Formula & Space group & System & Theory & Remark & Result \\
\hline
Rb3YSc2Te6 & C2/m & - & r2SCAN+rVV10 shifted to the HSE06 gap & - & n$_{∞}$ 2.54; high-frequency dielectric constant 6.44; n(589 nm) 2.91; long-wavelength birefringence 0.191; 589 nm birefringence 0.402; energy at which direct absorption first reaches 1 per micrometre 2.44 eV \\
trigonal Mo$_{5}$W$_{4}$Se$_{6}$S$_{36}$ & P3, no. 143 & (0001) facet, against: water & band alignment (HSE06, as a correction to r2SCAN+rVV10) & about 0.3 eV less on a face of like energy & HSE06 limiting driving force for water splitting at pH 7 on the most stable surface 0.52 eV \\
orthorhombic MnAcFrSe$_{3}$ & Cmcm, no. 63 & - & r2SCAN+rVV10 & - & occupied Se 4p band center relative to the valence band maximum -1.64 eV \\
orthorhombic AgCeBaSe$_{3}$ & Cmcm, no. 63 & - & r2SCAN+rVV10 & - & valence-band separation E$_{v1}$ − E$_{v2}$ within the VBM spin channel 0.00 eV; ΔE to VB top of opposite spin 1.07 eV \\